DFT (r2SCAN) predicts that As2 La4 Ni4 P1 Sb1 (space group Imm2, orthorhombic) (remark: doubtful: the cell and its end members may not have kept one structure) has an alloy formation enthalpy from the P6̄m2 parent compounds La₂Ni₂AsP and La₂Ni₂AsSb of -0.704 meV atom⁻¹.